Simulation summary

Hf2 O8 Sn1 Zr1 [Pm, #6]
functional: PBEsol
volume of the conventional unit cell (12 atoms): 138.3 Å³

Al5 As2 P3 [R3m, #160]
functional: MACE-MPA-0 (machine-learned potential)
volume of the conventional unit cell (hexagonal axes): 650.1 Å³
number of formula units Z: 3

rhodium aluminide [P4/mmm, #123]
functional: LDA
unit cell volume (2 atoms): 25.86 Å³

Ba2 Ga4 Se3 Te5 [Pm, #6]
functional: PBEsol
conventional cell volume: 445.1 Å³
number of atoms in the cell: 14
volume per atom: 31.79 Å³

Au8 Hg3 O16 Pb1 [P-4, #81]
functional: r²SCAN+rVV10
volume of the conventional unit cell: 371.0 Å³
number of formula units Z: 1
volume per atom: 13.25 Å³

Mg2Ge2As3P [C2]
functional: r2SCAN
cell volume: 383.6 Å³
number of formula units Z: 2

Ca2 Ir3 Ni3 Sr1 [C2/m, #12]
functional: r2SCAN
cell volume (Z = 4): 607.0 Å³

F13 K5 Zr2 [C2/m, #12]
functional: r2SCAN
unit cell volume: 678.0 Å³
number of formula units Z: 2
volume per atom: 16.95 Å³